{"compound": "CdHg3Zn2S6", "space_group": "P3m1", "method": "PET-MAD-S 1.6 (machine-learned potential)", "unit-cell volume (Z = 1) [Å³]": 284.3, "volume per atom [Å³]": 23.69}
{"compound": "monoclinic Al6P4SbAs", "space_group": "Cm, monoclinic", "method": "PBEsol", "unit-cell volume (Z = 2) [Å³]": 530.3}
{"compound": "rhombohedral SnGeSe2", "space_group": "R3m, rhombohedral", "method": "r2SCAN+rVV10", "unit-cell volume (hexagonal axes) [Å³]": 300.6, "number of formula units Z": 3}
{"compound": "tetragonal Ti2Rh2BiAs", "space_group": "P-4m2, tetragonal", "method": "PET-OMAD-S (machine-learned potential)", "unit-cell volume (Z = 1) [Å³]": 108.7}
{"compound": "orthorhombic YCr5Fe7", "space_group": "Imm2, orthorhombic", "method": "PBE", "unit-cell volume [Å³]": 324.2, "number of formula units Z": 2, "volume per atom [Å³]": 12.47}
{"compound": "rhombohedral MnTe2", "space_group": "R-3m, rhombohedral", "method": "r2SCAN+rVV10", "unit-cell volume (hexagonal axes) [Å³]": 242.1, "number of atoms in the cell": 9}
{"compound": "cubic SrMoO3", "method": "r²SCAN", "unit-cell volume [Å³]": 63.35, "number of atoms in the cell": 5, "volume per atom [Å³]": 12.67}
{"compound": "Cs2Th(NO3)6", "space_group": "P21/c", "method": "r²SCAN", "unit-cell volume (54 atoms) [Å³]": 807.8}